DFT results

GGA-PBEsol predicts that CuSbTe2 (copper antimony ditelluride) (Amm2, #38) has a unit cell volume (8 atoms) of 194.7 Å³ and a volume per atom of 24.34 Å³.

r²SCAN predicts that Sc2ReC3 (P63/mmc, #194) has a unit cell volume of 135.8 Å³ and a number of atoms in the cell of 12.

MS2 gives LaH2F (P6/mmm, #191) a unit cell volume (4 atoms) of 69.85 Å³ and a volume per atom of 17.46 Å³.

HSE predicts that ZrTaP (P-62m, #189) has a unit cell volume (Z = 3) of 150.5 Å³.

MACE-MPA-0 (machine-learned potential) predicts that Na2Li2Ta3NbO12 (R3) has a unit cell volume (hexagonal axes) of 706.0 Å³ and a number of atoms in the cell of 60.

r2SCAN+rVV10 gives NaRhSe2 (R-3m, #166) a unit cell volume (hexagonal axes, 12 atoms) of 240.4 Å³ and a volume per atom of 20.03 Å³.

HSE predicts that Nb2VAu2 (Fmmm, #69) has a unit cell volume (20 atoms) of 332.7 Å³.

SCAN predicts that body-centered cubic silver has a unit cell volume of 34.21 Å³ and a number of atoms in the cell of 2.

r²SCAN gives In2AsSb (Pmc21, #26) a unit cell volume of 254.0 Å³ and a number of formula units Z of 2.

optB88-vdW gives CaBr2Cl2 (P-1) a unit cell volume (10 atoms) of 287.3 Å³ and a volume per atom of 28.73 Å³.

r²SCAN gives MgRhZn (I4/mmm, #139) a unit cell volume of 191.2 Å³ and a number of formula units Z of 4.

GGA-PBEsol gives ZrSiGe2 (P3m1, #156) a unit cell volume of 197.7 Å³ and a number of formula units Z of 2.

r2SCAN+SOC predicts that delafossite CuScO2 (R-3m) has a unit cell volume (hexagonal axes, Z = 3) of 152.5 Å³.

PET-OMat-S (machine-learned potential) gives Pt4GeSi3 (Cm, #8) a unit cell volume of 502.3 Å³ and a number of formula units Z of 4.

r2SCAN+rVV10 gives Li2CeBr6 (P-31m, #162) a unit cell volume of 254.3 Å³, a number of formula units Z of 1 and a volume per atom of 28.26 Å³.

r²SCAN predicts that SrNa2SeS (C2/m, #12) has a unit cell volume (Z = 4) of 522.5 Å³.

r²SCAN gives YPd15Sb4 (P4/mmm, #123) a unit cell volume of 328.6 Å³ and a number of atoms in the cell of 20.

r²SCAN gives CaTiO3 (Cmcm) a unit cell volume of 450.0 Å³, a number of atoms in the cell of 40 and a volume per atom of 11.25 Å³.

r²SCAN predicts that Ta3Mn2Ru (P4/mmm, #123) has a unit cell volume (6 atoms) of 87.84 Å³.

r2SCAN+D4 predicts that Bi2B3N3Te4 (P321, #150) has a unit cell volume (12 atoms) of 283.4 Å³.

GGA-PBE gives BaCaCdSb2 (Cmc21, #36) a unit cell volume of 675.0 Å³ and a number of formula units Z of 4.

r2SCAN+rVV10 predicts that Li2Mg3Hg3 (P63/mcm) has a unit cell volume (16 atoms) of 312.0 Å³.

vdW-DF2 predicts that Ga3Ni2 (P-3m1, #164) has a unit cell volume (Z = 1) of 79.51 Å³.

GGA-PBE predicts that BaLaY2In4 (P4/mmm, #123) has a unit cell volume (8 atoms) of 243.7 Å³.